Calculated properties

Crystal; Space group; Case; Functional; Remark; Result
LaYSb2B2N2; P4mm; -; revTPSS; -; electronic DOS in a window of about ±0.2 eV centered on the Fermi energy 0.303 states/eV per atom
CoP3O9; P2_12_12_1, No. 19; -; r2SCAN+U; -; "avg. Bader charge (Co) 1.94 e; avg. Bader charge (P) 3.89 e; avg. Bader charge (O) -1.51 e"
RbCs5H6; C2/m, No. 12; -; r2SCAN+rVV10; -; formation energy per atom -0.29 eV/atom
CuNCO; P2_1/m, No. 11; biaxially strained by -0.75% in the (001) plane; rev-vdW-DF2; doubtful: it relaxed to a cell whose proportions differ from the given one's by over 8%; "directionally averaged hole effective mass (harmonic mean) 1.656 m_0; E_strain 0.023 meV atom⁻¹; avg. in-plane stress (+ = tension) -0.156 GPa"
RuBiSr2O6; P2_1/c, No. 14; at a temperature of 300 K; r2SCAN; -; "median phonon mean free path for heat conduction 2.1 nm; v_median of heat-carrying phonons 1.9 km/s; median τph (heat carriers) 1.4 ps"
Ga2AgCa2; P4/mbm, No. 127; -; r2SCAN; -; "volume-normalised absorption cross-section of a small spherical particle in water over 400–700 nm 32 μm²/μm³; volume-normalised absorption cross-section of a small spherical particle in water over 700–1350 nm 4.4 μm²/μm³"
CrRb2O4; Pnma, No. 62; -; r2SCAN; -; εs 6.6
Si3Sb4; P63/m; -; PBEsol; -; volume 31.4 A^3/atom
Pm-3m Ca3PN(110) on Imma Ca3GeO(001); -; -; r2SCAN+rVV10; -; "ideal work of separation 1.98 J/m2; shortest interfacial contact distance 2.33 Å; interfacial dipole -0.75 eV"
CoCu2GeSe4; I-4, No. 82; -; r2SCAN; -; splitting between the top valence band and the next same-spin band 0.23 eV
ZrCu2Te3; P2_1/m, No. 11; -; r2SCAN+rVV10; -; "exfoliation energy 18.4 meV/Å^2; E_exfol/atom 70 meV atom⁻¹; exfoliation energy from a more stable stacking 19.5 meV/Å^2"
Co3MgBiO8; R-3m, No. 166; -; r2SCAN+U; -; "rms thermal displacement of Bi atoms parallel to c at 298 K 0.048 Å; root mean square atomic displacement (Bi, ⊥ c, 298 K) 0.066 Å; rms thermal displacement of Mg atoms parallel to c at 298 K 0.096 Å; root mean square atomic displacement (Mg, ⊥ c, 298 K) 0.062 Å; rms thermal displacement of Co atoms parallel to c at 298 K 0.058 Å; root mean square atomic displacement (Co, ⊥ c, 298 K) 0.051 Å"
LaCu4Ag8; I4/mmm; -; r2SCAN; -; "ħω_p (intraband, unscreened) 4.43 eV; unscreened plasma energy (minimum over polarisation directions) 3.58 eV; position of the lowest plasmon resonance 7.87 eV; localised surface plasmon Q factor (−ε1/ε2) for 633 nm light 1.4; solar-weighted absorptance of an optically thick sample 26 %; VLT (10 nm film) 39 %"
TcNiBi2O6; C2/c, No. 15; -; r2SCAN+U; without scattering by spins; "BTE-calculated LTC along the a axis at 300 K using r2SCAN+U 2.11 W/(m K); b-axis κL at 300 K from the phonon BTE with r2SCAN+U 2.41 W/(m K); c-axis lattice thermal conductivity at 300 K from the Boltzmann transport equation with r2SCAN+U 2.13 W/(m K); largest principal value of the r2SCAN+U BTE lattice thermal conductivity tensor at 300 K 2.41 W/(m K); average lattice thermal conductivity of the isotopically pure crystal at 300 K (BTE, r2SCAN+U) 2.26 W/(m K)"
IrCoSrO6; P312, No. 149; -; HSE06; -; computed E_gap 0.88 eV
InPd5Se2; I4/mmm, No. 139; -; r2SCAN+rVV10; -; "exfoliation energy 31.1 meV/Å^2; E_exfol/atom 62 meV atom⁻¹; monolayer density of states at the Fermi level 0.39 per eV per atom; monolayer work function 5.13 eV; monolayer thickness between outermost atomic centers 7.01 Å"
Nb7BaO9; P4/mmm, No. 123; -; r2SCAN; -; formation energy per atom -2.52 eV/atom
CrB-type VB; Cmcm, No. 63; -; r2SCAN; -; "average surface energy γ_avg of the Wulff particle 3.767 J/m2; percentage area of the main crystallographic form in the equilibrium habit 53 %; ECS flatness 1.03; elongation of the Wulff polyhedron 1.05; sphericity of the equilibrium crystal shape 0.93; energy of formation of a 5 nm nanocrystal -0.647 eV/atom"
Zn3Pt2PdZr3; P-62m, No. 189; -; r2SCAN; -; "Zr-4d N(EF) per eV per Zr atom 0.94; Pd-4d N(EF) per eV per Pd atom 0.16; Pt-5d N(EF) per eV per Pt atom 0.17; Zn-3d N(EF) per eV per Zn atom 0.010"
trigonal Se; P3121; +1.5% uniaxial strain along [1-100], other dimensions held; optB88-vdW; doubtful: it relaxed to a cell whose proportions differ from the given one's by over 8%; lowest optical-branch frequency at the BZ center (negative for an imaginary mode) 111.8 cm⁻¹
RuTa2Hf2; I4/mmm, No. 139; -; r2SCAN; -; "ħω_p (intraband, unscreened) 5.16 eV; unscreened plasma energy (minimum over polarisation directions) 2.79 eV; position of the lowest plasmon resonance 20.21 eV; solar-weighted absorptance of an optically thick sample 40 %; VLT (10 nm film) 21 %; hyperbolic spectral bandwidth Δ(ħω) 0.00 eV"
ZrYNaS4; P2/m, No. 10; -; r2SCAN; -; "EFG tensor eigenvalue Vzz for Zr -6.94 ×10²¹ V/m²; asymmetry parameter η of the Zr EFG tensor 0.22; Zr NQCC (absolute value) 29.5 MHz; highest zero-field quadrupole resonance frequency of the Zr nuclei 8.77 MHz"
Mo6Nb5Sc; Immm, No. 71; -; r2SCAN; -; density of states at the Fermi level 0.88 per eV per atom
In4Ir2Hf5; Pbam, No. 55; -; r2SCAN; -; "plasma frequency ωp 2.91 eV; rms electron group velocity at EF 5.37 ×10⁵ m/s; λ × ρ0 32.9 ×10⁻¹⁶ Ω m²; lowest free-carrier plasma energy 1.28 eV; largest principal plasma frequency 4.53 eV; ρλ along the most favorable axis 14.4 ×10⁻¹⁶ Ω m²"